At the r2SCAN+rVV10 with HSE06 band edges level, kesterite Cu2ZnGeTe4(001) on top of rock-salt MgO(100) shows a valence band offset Ev(Cu2ZnGeTe4) − Ev(MgO) of 1.90 eV and a conduction band offset Ec(Cu2ZnGeTe4) − Ec(MgO) of -4.40 eV.
At the r2SCAN level, PdScZn (Cmcm, #63) shows a worst-axis ρ0λ of 14.0 ×10⁻¹⁶ Ω m².
According to r2SCAN+rVV10, one mercury and one magnesium atom with their lattice sites swapped in ordered Mg0.2Hg0.8S (I-4m2, #119) (charge: 0) has an energy required to interchange two atoms on nearby lattice sites of 0.03 eV.
At the r2SCAN with HSE06 band edges level, a Te_As center in zinc-blende AsGa (in the growth that favours it most) (remark: further charges may be stable) shows a defect formation energy ΔHD,q (q = +1, EF = EV) of -0.20 eV and a defect formation energy ΔHD,q (q = 0, EF = EV) of 1.14 eV.